Simulation summary

r2SCAN run on NbFr2OF5 [I4mm], -1.5% uniaxial deformation along [100] finished: lattice constant c = 9.959 Å, density = 5.234 g/cm³, mean distance to the nearest neighbour = 2.212 Å, shortest distance from F to its first shell of neighbours = 1.955 Å, longest distance from F to its first shell of neighbours = 2.089 Å, mean transverse strain = 0.576 %